First-principles data

compound  symmetry  theory  remark  result
InAsSe3  C2/m  r²SCAN + SOC  The undoped crystal's own electrons and holes change the coefficient by 10 μV/K or more up to 10¹⁹ per cm³ at 600 K and up to 10²⁰ at 900 K, and the second set's often at heavier doping and lower temperature too. Those values, of which some even have their sign reversed, hang on the gap, and on giving electrons and holes the same relaxation time. r2SCAN usually makes a gap too narrow. HSE06 gives these bands a gap of 0.87 eV  thermopower of the undoped material at 300 K assuming DOS-proportional scattering -684 uV/K; thermopower of the undoped material at 600 K assuming DOS-proportional scattering -339 uV/K; thermopower of the undoped material at 900 K assuming DOS-proportional scattering -238 uV/K
YCuMgSe3  P21/m  DFT-r2SCAN  -  energy above the hull (EAH) 24 meV atom⁻¹; crystal binding energy relative to isolated atoms 4.31 eV/atom; density 5.34 g/cm3